First-principles data

| compound | space group | system | functional | result |
|---|---|---|---|---|
| C9H10AgNO3 | P21 | - | HSE06 | calculated band gap Eg 4.39 eV |
| monoclinic MnSc2S4 | C2/m | evaluated at temperature T = 600 K | r²SCAN | phonon frequency below which 50% of the heat is carried 67 cm^-1; phonon frequency below which 90% of the heat is carried 232 cm^-1 |
| rhombohedral yttrium carbodiimide | R-3c | - | r²SCAN | DOS effective mass of electrons mde 5.16 m_0; hole DOS mass 12.07 m_0; minimum energy separation to the next conduction band for states near the CBM 0.00 eV; electron effective mass in the lightest direction 1.01 m_0; effective electron mass mn* in the direction of largest mass 2.47 m_0; magnitude of the exchange splitting of the conduction band edge 0.00 eV |
| orthorhombic Ni2CuAl3 | Cmmm | at p = 20 GPa | PET-OMat-S (machine-learned potential) | volume per atom 11.1 A^3/atom |